Computed values

| Crystal | Symmetry | Method | Remark | Result |
|---|---|---|---|---|
| monoclinic As2 Ba2 Mg2 O1 | C2/m | r²SCAN with spin–orbit coupling | - | relaxation-time-normalized electrical conductivity of the undoped crystal at 900 K 0.00063 ×10¹⁸ per Ω m s |
| tetragonal Ba2 S5 W1 | I4mm | HSE06 with spin–orbit coupling | - | relaxation-time-normalized electrical conductivity of the undoped crystal parallel to the a axis at 600 K 5.6e-05 ×10¹⁸ per Ω m s; relaxation-time-normalized electrical conductivity of the undoped crystal parallel to the a axis at 900 K 0.0050 ×10¹⁸ per Ω m s; c-axis electrical conductivity per relaxation time σ/τ of the undoped material at 600 K 1.1e-05 ×10¹⁸ per Ω m s; c-axis electrical conductivity per relaxation time σ/τ of the undoped material at 900 K 0.00097 ×10¹⁸ per Ω m s |
| Al2Te5 | C2/m | HSE06 with spin–orbit coupling | - | relaxation-time-normalized electrical conductivity of the undoped crystal at 900 K 0.0018 ×10¹⁸ per Ω m s |
| hP12-WB$_{2}$ | P6$_{3}$/mmc | r²SCAN with spin–orbit coupling | The undoped crystal's own electrons and holes change the coefficient by 10 μV/K or more up to 10²¹ per cm³ at 300 K, up to 10²¹ at 600 K and up to 10²¹ at 900 K, and the second set's often at heavier doping and lower temperature too. Those values, of which some even have their sign reversed, hang on the overlap, and on giving electrons and holes the same relaxation time. r2SCAN can close a real gap | relaxation-time-normalized electrical conductivity of the undoped crystal parallel to the a axis at 300 K 520 ×10¹⁸ per Ω m s; relaxation-time-normalized electrical conductivity of the undoped crystal parallel to the a axis at 600 K 520 ×10¹⁸ per Ω m s; relaxation-time-normalized electrical conductivity of the undoped crystal parallel to the a axis at 900 K 520 ×10¹⁸ per Ω m s; c-axis electrical conductivity per relaxation time σ/τ of the undoped material at 300 K 860 ×10¹⁸ per Ω m s; c-axis electrical conductivity per relaxation time σ/τ of the undoped material at 600 K 870 ×10¹⁸ per Ω m s; c-axis electrical conductivity per relaxation time σ/τ of the undoped material at 900 K 870 ×10¹⁸ per Ω m s |